AgMnPdO4 (silver manganese palladium oxide) (No. 74) was studied in r²SCAN+U, where its 11 component of the elastic stiffness tensor in Voigt notation equals 192 GPa, its 12 component of the elastic stiffness tensor in Voigt notation equals 101 GPa, its 13 component of the elastic stiffness tensor in Voigt notation equals 120 GPa, its 22 component of the elastic stiffness tensor in Voigt notation equals 234 GPa, its 23 component of the elastic stiffness tensor in Voigt notation equals 140 GPa and its 33 component of the elastic stiffness tensor in Voigt notation equals 200 GPa. Nb2FeRuAs2 (niobium iron ruthenium arsenide) (No. 6) was studied in r2SCAN, where its 46 component of the elastic stiffness tensor in Voigt notation equals 4.8 GPa. the Ca-Ni-Zn compound Ca4Ni2Zn3 (No. 12) was studied in r2SCAN, where its 11 component of the elastic stiffness tensor in Voigt notation equals 58.6 GPa, its 12 component of the elastic stiffness tensor in Voigt notation equals 38.7 GPa, its 13 component of the elastic stiffness tensor in Voigt notation equals 23.2 GPa, its 22 component of the elastic stiffness tensor in Voigt notation equals 78.7 GPa, its 23 component of the elastic stiffness tensor in Voigt notation equals 25.0 GPa and its 33 component of the elastic stiffness tensor in Voigt notation equals 62.1 GPa. Dy3GaO6 (dysprosium gallium oxide) (No. 36) was studied in r2SCAN, where its 11 component of the elastic stiffness tensor in Voigt notation equals 275 GPa, its 12 component of the elastic stiffness tensor in Voigt notation equals 86.4 GPa, its 13 component of the elastic stiffness tensor in Voigt notation equals 98.1 GPa, its 22 component of the elastic stiffness tensor in Voigt notation equals 261 GPa, its 23 component of the elastic stiffness tensor in Voigt notation equals 96.4 GPa and its 33 component of the elastic stiffness tensor in Voigt notation equals 321 GPa. V2Se9 (vanadium selenide) (No. 15) was studied in r²SCAN+rVV10, where its 11 component of the elastic stiffness tensor in Voigt notation equals 50.5 GPa, its 12 component of the elastic stiffness tensor in Voigt notation equals 10.4 GPa, its 13 component of the elastic stiffness tensor in Voigt notation equals 14.6 GPa, its 22 component of the elastic stiffness tensor in Voigt notation equals 28.2 GPa, its 23 component of the elastic stiffness tensor in Voigt notation equals 9.3 GPa and its 33 component of the elastic stiffness tensor in Voigt notation equals 48.8 GPa. LaRhPdAl2 (P4/nmm) was studied in r2SCAN, where its 11 component of the elastic stiffness tensor in Voigt notation equals 162 GPa, its 12 component of the elastic stiffness tensor in Voigt notation equals 95.4 GPa, its 13 component of the elastic stiffness tensor in Voigt notation equals 83.2 GPa, its 33 component of the elastic stiffness tensor in Voigt notation equals 153 GPa, its 44 component of the elastic stiffness tensor in Voigt notation equals 35.4 GPa and its 66 component of the elastic stiffness tensor in Voigt notation equals 39.3 GPa. Within r2SCAN, CuGa3As2Se2 (No. 115) is found to have a 11 component of the elastic stiffness tensor in Voigt notation of 132 GPa, a 12 component of the elastic stiffness tensor in Voigt notation of 27.4 GPa, a 13 component of the elastic stiffness tensor in Voigt notation of 53.3 GPa, a 33 component of the elastic stiffness tensor in Voigt notation of 104 GPa, a 44 component of the elastic stiffness tensor in Voigt notation of 49.4 GPa and a 66 component of the elastic stiffness tensor in Voigt notation of 26.1 GPa. Within r2SCAN, RhIrO4 (Cmmm) is found to have a 11 component of the elastic stiffness tensor in Voigt notation of 544 GPa, a 12 component of the elastic stiffness tensor in Voigt notation of 65.8 GPa, a 13 component of the elastic stiffness tensor in Voigt notation of 195 GPa, a 22 component of the elastic stiffness tensor in Voigt notation of 489 GPa, a 23 component of the elastic stiffness tensor in Voigt notation of 195 GPa and a 33 component of the elastic stiffness tensor in Voigt notation of 601 GPa. Within r²SCAN+rVV10, AuInS2 (gold indium sulfide) (No. 49) is found to have a 44 component of the elastic stiffness tensor in Voigt notation of 11.4 GPa, a 55 component of the elastic stiffness tensor in Voigt notation of 9.9 GPa and a 66 component of the elastic stiffness tensor in Voigt notation of 22.7 GPa. Within r2SCAN, Ca2As2O7 (No. 2) is found to have a 45 component of the elastic stiffness tensor in Voigt notation of -2.0 GPa, a 46 component of the elastic stiffness tensor in Voigt notation of -6.0 GPa and a 56 component of the elastic stiffness tensor in Voigt notation of -0.5 GPa. Ca2Ni4PtGe3 (calcium nickel platinum germanide) (No. 115) was studied in r2SCAN, where its 11 component of the elastic stiffness tensor in Voigt notation equals 162 GPa, its 12 component of the elastic stiffness tensor in Voigt notation equals 68.4 GPa, its 13 component of the elastic stiffness tensor in Voigt notation equals 110 GPa, its 33 component of the elastic stiffness tensor in Voigt notation equals 165 GPa, its 44 component of the elastic stiffness tensor in Voigt notation equals 39.5 GPa and its 66 component of the elastic stiffness tensor in Voigt notation equals 27.1 GPa. Sr3Sc4O9 (strontium scandium oxide) (No. 146) was studied in r2SCAN, where its 11 component of the elastic stiffness tensor in Voigt notation equals 246 GPa, its 12 component of the elastic stiffness tensor in Voigt notation equals 103 GPa, its 13 component of the elastic stiffness tensor in Voigt notation equals 61.2 GPa, its 33 component of the elastic stiffness tensor in Voigt notation equals 259 GPa, its 44 component of the elastic stiffness tensor in Voigt notation equals 42.6 GPa and its 14 component of the elastic stiffness tensor in Voigt notation equals -3.8 GPa. Within r²SCAN+rVV10, La5P4Te (Immm) is found to have a 44 component of the elastic stiffness tensor in Voigt notation of 30.3 GPa, a 55 component of the elastic stiffness tensor in Voigt notation of 73.8 GPa and a 66 component of the elastic stiffness tensor in Voigt notation of 31.1 GPa. SrPd2Bi2 (P21/m) was studied in r²SCAN+rVV10, where its 44 component of the elastic stiffness tensor in Voigt notation equals 17.3 GPa, its 55 component of the elastic stiffness tensor in Voigt notation equals 16.3 GPa, its 66 component of the elastic stiffness tensor in Voigt notation equals 15.1 GPa, its 15 component of the elastic stiffness tensor in Voigt notation equals 4.6 GPa, its 25 component of the elastic stiffness tensor in Voigt notation equals -3.1 GPa and its 35 component of the elastic stiffness tensor in Voigt notation equals -0.3 GPa. Within r2SCAN, Mg2Ir2Ge (Immm) is found to have a 11 component of the elastic stiffness tensor in Voigt notation of 249 GPa, a 12 component of the elastic stiffness tensor in Voigt notation of 141 GPa, a 13 component of the elastic stiffness tensor in Voigt notation of 89.2 GPa, a 22 component of the elastic stiffness tensor in Voigt notation of 341 GPa, a 23 component of the elastic stiffness tensor in Voigt notation of 62.9 GPa and a 33 component of the elastic stiffness tensor in Voigt notation of 135 GPa. La3Ga4Si2 (lanthanum gallium silicide) (No. 12) was studied in r2SCAN, where its 46 component of the elastic stiffness tensor in Voigt notation equals -2.2 GPa. Within r2SCAN, Cd5ZnO6 (cadmium zinc oxide) (No. 12) is found to have a 11 component of the elastic stiffness tensor in Voigt notation of 231 GPa, a 12 component of the elastic stiffness tensor in Voigt notation of 118 GPa, a 13 component of the elastic stiffness tensor in Voigt notation of 116 GPa, a 22 component of the elastic stiffness tensor in Voigt notation of 222 GPa, a 23 component of the elastic stiffness tensor in Voigt notation of 112 GPa and a 33 component of the elastic stiffness tensor in Voigt notation of 229 GPa. orthorhombic AgInS2 was studied in r2SCAN, where its 44 component of the elastic stiffness tensor in Voigt notation equals 13.9 GPa, its 55 component of the elastic stiffness tensor in Voigt notation equals 12.2 GPa and its 66 component of the elastic stiffness tensor in Voigt notation equals 14.1 GPa. Within r2SCAN, Fe3Cr12S20 (P-1) is found to have a 11 component of the elastic stiffness tensor in Voigt notation of 122 GPa, a 12 component of the elastic stiffness tensor in Voigt notation of 51.7 GPa, a 13 component of the elastic stiffness tensor in Voigt notation of 55.3 GPa, a 22 component of the elastic stiffness tensor in Voigt notation of 153 GPa, a 23 component of the elastic stiffness tensor in Voigt notation of 37.0 GPa and a 33 component of the elastic stiffness tensor in Voigt notation of 157 GPa. Within r²SCAN+rVV10, CsCl-type TlI (Pm-3m) is found to have a 11 component of the elastic stiffness tensor in Voigt notation of 41.1 GPa, a 12 component of the elastic stiffness tensor in Voigt notation of 14.6 GPa and a 44 component of the elastic stiffness tensor in Voigt notation of 9.4 GPa. Within r2SCAN, CsHf2(AsO4)3 (R-3c) is found to have a 11 component of the elastic stiffness tensor in Voigt notation of 122 GPa, a 12 component of the elastic stiffness tensor in Voigt notation of 55.1 GPa, a 13 component of the elastic stiffness tensor in Voigt notation of 89.2 GPa, a 33 component of the elastic stiffness tensor in Voigt notation of 191 GPa, a 44 component of the elastic stiffness tensor in Voigt notation of 74.0 GPa and a 14 component of the elastic stiffness tensor in Voigt notation of -12.4 GPa. Within r2SCAN, Ba3MgSi2O8 (No. 147) is found to have a 11 component of the elastic stiffness tensor in Voigt notation of 190 GPa, a 12 component of the elastic stiffness tensor in Voigt notation of 75.0 GPa, a 13 component of the elastic stiffness tensor in Voigt notation of 41.1 GPa, a 33 component of the elastic stiffness tensor in Voigt notation of 212 GPa, a 44 component of the elastic stiffness tensor in Voigt notation of 42.1 GPa and a 14 component of the elastic stiffness tensor in Voigt notation of 0.9 GPa. CrSi2 (Fddd) was studied in r2SCAN, where its 11 component of the elastic stiffness tensor in Voigt notation equals 498 GPa, its 12 component of the elastic stiffness tensor in Voigt notation equals 58.0 GPa, its 13 component of the elastic stiffness tensor in Voigt notation equals 134 GPa, its 22 component of the elastic stiffness tensor in Voigt notation equals 368 GPa, its 23 component of the elastic stiffness tensor in Voigt notation equals 171 GPa and its 33 component of the elastic stiffness tensor in Voigt notation equals 364 GPa. Within r2SCAN, Sc3RhGa2AlGe2 (Amm2) is found to have a 11 component of the elastic stiffness tensor in Voigt notation of 209 GPa, a 12 component of the elastic stiffness tensor in Voigt notation of 73.9 GPa, a 13 component of the elastic stiffness tensor in Voigt notation of 72.7 GPa, a 22 component of the elastic stiffness tensor in Voigt notation of 194 GPa, a 23 component of the elastic stiffness tensor in Voigt notation of 61.2 GPa and a 33 component of the elastic stiffness tensor in Voigt notation of 193 GPa.